Simulation summary

r2SCAN meta-GGA gives InAu$_{4}$Ag (No. 65) a CIE L* of 91, an a* value of -3, a CIE b* of 17 and a chroma (C*$_{ab}$) of 17.
DFT (PBEsol) predicts that Sc$_{2}$Ge$_{2}$Te$_{7}$ (No. 12) has a Debye temperature from elastic wave velocities of 147.7 K.